DFT results

Q: What does r2SCAN give for Y4Rh2Pd [R-3m, #166]?
A: The conventional cell volume (hexagonal axes, Z = 3) is 481.1 Å³ and the volume per atom is 22.91 Å³.

Q: What does TM give for Hf4AlB2Te [P-6m2, #187]?
A: The conventional cell volume is 142.6 Å³, the number of atoms in the cell is 8 and the volume per atom is 17.82 Å³.

Q: What does r2SCAN give for ZrIr2Sn [Cmcm, #63]?
A: The conventional cell volume is 288.7 Å³ and the number of formula units Z is 4.

Task: estimate the PET-OMAD-S (machine-learned potential) result for PbHfO3 [P2_1/m, #11].
Answer: conventional cell volume (Z = 2) 147.6 Å³ and volume per atom 14.76 Å³